First-principles data

F4 Na1 Tl1 (space group No. 152) by DFT (r2SCAN) -> maximum TSM electromechanical coupling k² 0.1 %, maximum e31,f 0.05 C/m2, maximum piezoelectric energy-harvesting figure of merit (FOM) 0.03 GPa
Pnma SnS(100) on F-43m SiGe(110) by r2SCAN+rVV10 -> interfacial work of separation 0.711 J m-2, shortest interatomic distance across the interface 2.16 Å, interface dipole (ID) -0.879 eV